DFT results

1. Ag2ZnSiSe4 in I-4, Ag on Zn's site, in the growth that favours it most: r2SCAN with HSE06 band edges formation energy with the Fermi level at midgap 0.15 eV
2. film of cubic YH₂(111) on hexagonal MoSe₂(0001), fit 2: r2SCAN+rVV10 with HSE06 band edges (remark: this method failed a lab check: a barrier's change between two metals on one substrate) Schottky barrier Φ_n 0.432 eV, Schottky barrier Φ_p 0.969 eV